DFT results

Calculations on La3PbC in Pm-3m with r2SCAN+rVV10 yield a ρ × λ of 25.0 10⁻¹⁶ Ω m², a best-axis resistivity scaling figure of merit ρ0 × λ of 25.0 10⁻¹⁶ Ω m², a worst-axis ρλ product of 25.0 10⁻¹⁶ Ω m² and a spin polarization of the current (negative for minority spin) of 0.00 %.